Computed values

- Ti₃N₂ (titanium nitride) (space group Immm, #71), (001)-oriented surface: the study of adsorption in HSE06 (starting from r2SCAN's structures) adsorption energy of O by HSE06 -2.892 eV
- ScNi2Ge (space group P63/mmc), (11-20) surface: the study of adsorption in HSE06 (starting from r2SCAN's structures) adsorption energy of O by HSE06 -1.682 eV
- intermetallic Li₂Pt₂In(0001) (space group R3̄m, #166): the study of adsorption in HSE06 (starting from r2SCAN+rVV10's structures) adsorption energy of O by HSE06 0.58 eV, adsorption energy of CO by HSE06 -1.53 eV, adsorption energy of O less that of CO by HSE06 2.12 eV